HSEsol run on cubic intermetallic CeIn3 [Pm-3m] finished: E_f = -0.6 eV per atom; vs lab value: formation enthalpy = -47.88 kcal/mol (AuCu3 type, 298 K, DTA)
r2SCAN run on LaPr2N3 [Immm] finished: b-axis hole effective mass = 0.29 m0, a-axis hole mass m_h,a = 0.37 m0, m_h* along c = 0.39 m0
r2SCAN run on ReWCr10 [P-1], +1% biaxial strain in the (001) plane finished: distance from Re to its farthest first-shell neighbor = 2.922 angstrom, strain component in the direction normal to (001) = -0.754 %
LDA run on ZrMo2O8 [P-3m1] finished: E_f = -2.6 eV per atom